P63/mmc Ru(10-11) on Fm-3m Cu(100), coincidence cell 3 was studied in r2SCAN+rVV10, where its work of separation per unit area equals 4.30 J/m², its shortest film–substrate distance equals 2.50 Å and its contact potential across the interface equals 0.441 eV.

Within HSE06 hybrid DFT, the Te 3d5/2 core level of cubic ordered CdTe0.75Se0.25 (space group P-43m) is found to have a binding energy below the valence band edge of 568.76 eV.

Within r2SCAN+U, orthorhombic CaCrSi2O6 (space group Pbca) is found to have a magnetization M of 0.0 Bohr magnetons per atom.

tetragonal MgIn2SnAs4 (space group I-42m) was studied in r2SCAN+rVV10, where its mean on-site force constant Φ_ii of Mg equals 96 N/m, its mean on-site force constant Φ_ii of In equals 130 N/m, its mean on-site force constant Φ_ii of Sn equals 167 N/m and its mean on-site force constant Φ_ii of As equals 146 N/m.

Within HSE06 with spin–orbit coupling, Ca4Cu3Zn2P5 (space group P63/mmc) is found to have an intrinsic thermopower at 300 K of 493 μV/K, an intrinsic thermopower at 600 K of 256 μV/K and an intrinsic thermopower at 900 K of 170 μV/K.

monoclinic Rb5KI6 (space group C2/m) was studied in r2SCAN+rVV10, where its E_above_hull equals 1 meV/atom, its crystal binding energy relative to isolated atoms equals 2.86 eV/atom, its mass density equals 3.56 g/cc and its DFT+SOC formation energy equals -1.693 eV/atom.

Within r2SCAN meta-GGA, tetragonal BaAu3Ga4 (space group P4/mmm) is found to have a R(450 nm) of 64 %, a R(550 nm) of 71 %, a R(633 nm) of 71 % and a R(650 nm) of 71 %.

Within r2SCAN meta-GGA, trigonal TlScCr2O8 (space group P-3m1) is found to have an ab-plane hole mass of 2.0 mₑ and a c-axis hole effective mass of 27 mₑ.